Computed values

Ag2 Br8 Ir1 Sr1 (P2/m) / r2SCAN+rVV10 / NN Ir–Br separation 2.46 Å / NN Ag–Br separation 2.75 Å / NN Sr–Br separation 3.03 Å